DFT results

Zr3WN4 (Pm-3m) | r2SCAN | ΔH$_{f}$: -1.40 eV per atom
tetragonal ScP$_{2}$O$_{6}$F (I$\bar{4}$2d) | r2SCAN | theoretical density: 2.72 g/cm3 | decomposition energy ΔE$_{d}$ (compound minus competing phases): -11 meV per atom | E$_{coh}$ per atom: 5.78 eV per atom
rocksalt calcium sulfide (Fm$\bar{3}$m) | PBE0 | theoretical smallest direct gap: 4.973 eV; vs experiment: smallest direct gap = 5.34 eV (NaCl type, single crystal, 2 K, direct gap at X point)
trigonal hafnium oxide (HfO$_{2}$) (P3$_{2}$21) | PBEsol | mean nearest-neighbour distance: 1.936 angstrom | a: 6.125 angstrom | average distance from the Hf site to its 4 nearest neighbors: 1.936 angstrom